PBEsol run on Ga₂Mg₂La (space group I4/mmm) finished: conventional cell volume (10 atoms) = 223.3 Å³
PBEsol run on Sn₃Si₅ (space group Cmm2) finished: unit-cell volume = 398.2 Å³, number of formula units Z = 2
r2SCAN run on CdHg4Se2Te3 (space group I-4m2) finished: volume of the conventional unit cell = 662.1 Å³, number of formula units Z = 2
r2SCAN run on ZnBaO₂ (space group C2/c) finished: unit cell volume (16 atoms) = 293.9 Å³, volume per atom = 18.37 Å³
r2SCAN run on NaAgO2 (space group Pnma) finished: unit-cell volume (16 atoms) = 205.3 Å³
MACE-MPA-0 (machine-learned potential) run on NbTaLu₂O₈ (space group P2) finished: unit cell volume (12 atoms) = 145.2 Å³
PET-OMat-S (machine-learned potential) run on CoZrScSi₂ (space group C2/m) finished: volume of the unit cell (20 atoms) = 320.3 Å³
PET-OMat-S (machine-learned potential) run on Ir₃Mn (space group P6₃/mmc) (remark: not the ground state) finished: conventional cell volume (Z = 2) = 110.3 Å³
PBEsol run on La2O2ClI (space group P4mm) finished: volume of the conventional unit cell = 132.4 Å³, number of atoms in the cell = 6
r2SCAN run on Ta₂AgO₆ (space group C2/m) finished: volume of the unit cell = 233.6 Å³, number of atoms in the cell = 18, volume per atom = 12.98 Å³
PBE run on Al₇Fe₅Tb (space group Imm2) finished: cell volume V = 376.0 Å³, number of atoms in the cell = 26, volume per atom = 14.46 Å³
PET-OMat-S (machine-learned potential) run on CaCu2SiP (space group I4mm) finished: volume of the conventional unit cell (10 atoms) = 158.7 Å³, volume per atom = 15.87 Å³
optB88-vdW run on orthorhombic IrV finished: cell volume V (8 atoms) = 110.5 Å³
vdW-DF2 run on NbTaHf₂C₄ (space group P2/m) finished: volume of the conventional unit cell = 100.1 Å³, number of formula units Z = 1, volume per atom = 12.51 Å³
r²SCAN+U run on MnB₂O₄ (space group P2₁) finished: cell volume (Z = 4) = 235.5 Å³, volume per atom = 8.410 Å³
PBE run on CoCu (space group P-6m2) finished: unit cell volume (2 atoms) = 22.92 Å³